NaPrTe₂ (sodium praseodymium telluride) (R-3m) | r2SCAN+rVV10 | unit cell volume (hexagonal axes) 402.2 Å³ | number of atoms in the cell 12
rock-salt CaO (Fm-3m) | TPSS | unit cell volume (Z = 4) 111.4 Å³
intermetallic Ca₂Ag₂Zn (C2/m) | PET-OMat-S (machine-learned potential) | unit cell volume 244.2 Å³ | number of atoms in the cell 10
Th₂S (thorium sulfide) (R-3m) | r2SCAN | unit cell volume (hexagonal axes) 255.2 Å³ | number of formula units Z 3